According to HSE06, GePdNi2Si2 (P4mm) has a wavenumber of the lowest-lying optical phonon at the Brillouin zone centre (negative if imaginary) of 91.67 1/cm. At the r2SCAN+rVV10 level, amorphous Al0.56Hf0.39Ti0.05O1.72 (remark: a learned potential made the glass) shows a mass per unit volume of 6.11 g/cm³.